## titanium molybdenum selenide TiMoSe4 [#8]
r2SCAN+D3(BJ) results
unit-cell edge length a: 12.77 Å
b: 3.364 Å
cell parameter along the c axis: 5.913 Å
density: 6.091 g/cm³
average nearest-neighbour interatomic distance: 2.528 Å
β angle of the conventional unit cell: 99.40 °

## barium silver protactinium oxide BaAg2Pa2O7 [#71]
HSE06 results
calculated energy gap: 2.86 eV

## MgZr2Ni2 [P4/mbm]
r2SCAN results
R(450 nm): 55 %
R(550 nm): 51 %
R(633 nm): 57 %
R(650 nm): 57 %

## Sc3Ag3Ge2Si [P-62m]
r2SCAN results
B_0: 105 GPa

## LaRh2(100) (Fd-3m)/Y2BiO2(001) (I4/mmm) stack
r2SCAN+rVV10 results
work of interfacial separation: 2.58 J m-2
shortest interatomic distance across the interface: 2.69 Å
contact potential difference: -1.69 eV

## SrBiMnSbO6 [#7]
r2SCAN+U results
absolute value of the nuclear quadrupole coupling constant of bismuth: 147 MHz
frequency of the uppermost Bi NQR line: 23.3 MHz
EFG V_zz (Mn): -1.07 ×10²¹ V/m²
η of the EFG at Mn: 0.84
absolute value of the nuclear quadrupole coupling constant of manganese: 8.56 MHz
frequency of the uppermost Mn NQR line: 2.32 MHz

## CsIrTeO6 [#74]
r2SCAN results
electron band mass: 1.00 m0

## La-Cu-Bi compound La3Cu3Bi4 [#220], native Bi interstitial (Bi_i), growth conditions most conducive to defect formation
r2SCAN+rVV10 with HSE06 band edges results
defect formation energy with E_F halfway between the VBM and CBM: 3.85 eV